{"compound": "Zr4HfVN6", "space_group": "C2/m", "method": "DFT-r2SCAN", "average nearest-neighbor distance at the 4-coordinate V site [Å]": 1.990}